According to HSE06, Sr14Sn3P12 [R3] has a computed energy band gap of 1.69 eV.

According to r2SCAN, ordered In0.75Ga0.25N [P3m1] has a lowest zone-centre optic mode frequency (negative when imaginary) of 65.80 cm^-1, an average κ_L at room temperature of 56.66 W/m·K, a κ_ph(300 K) perpendicular to the c axis of 62.09 W/m·K, a lattice thermal conductivity in the c direction at room temperature of 45.80 W/m·K and an average κ_L at room temperature (isotopically pure) of 57.60 W/m·K.

At the HSE06 level, stannite CCdTS shows an average volume per atom of 21.5 Å³/atom.

At the r2SCAN level, CaLa2NbO6 [R-3] shows an elastic modulus c15 of -14.4 GPa.